DFT results

DFT (LDA) run on LaAgCdSb2 (space group P3m1), at 4 GPa finished: volume = 26 Å³ per atom
DFT (LDA) run on CBr4 (space group C2/c), at p = 8 GPa finished: volume = 20 Å³ per atom
DFT-PBEsol run on AuNbTi (space group P4/nmm), at p = 8 GPa finished: volume = 16 Å³ per atom
DFT-r2SCAN run on V3Ru4Ge (space group R-3m) finished: volume = 13 Å³ per atom